First-principles data

MnRh4 (I4/m) | DFT (r2SCAN) | energy above hull: 13 meV/atom | cohesive energy: 5.17 eV/atom | states at Fermi level: 1.15 per eV per atom | unenhanced Sommerfeld coefficient: 13.55 mJ/(mol K²) | density: 11.29 g/cm³
Nb2Co5Ni (Cmmm) | PBEsol+DMFT | electronic heat capacity coefficient γ: 57.320 mJ/(mol K²)
LaY4 (I4/m) | DFT (r2SCAN) | energy above hull: 75 meV/atom | cohesive energy: 4.01 eV/atom | states at Fermi level: 1.27 per eV per atom | unenhanced Sommerfeld coefficient: 14.90 mJ/(mol K²) | density: 4.78 g/cm³
BaLaMg2Rh (P4/mmm) | DFT (r2SCAN) | energy above hull: 41 meV/atom | cohesive energy: 3.33 eV/atom | states at Fermi level: 0.62 per eV per atom | unenhanced Sommerfeld coefficient: 7.25 mJ/(mol K²) | density: 4.66 g/cm³